1. CrCuTe₈Ti₃ (space group R3m): vdW-DF-C09 (remark: doubtful: it includes the strain energy of another functional's geometry) energy of mixing from Ti4CuTe8 and Cr4CuTe8 in the F-43m structure -5.558 meV/atom